First-principles data

Within r²SCAN+rVV10, Co2Se5Y2 [C2/c] is found to have a unit-cell volume (36 atoms) of 914.8 Å³.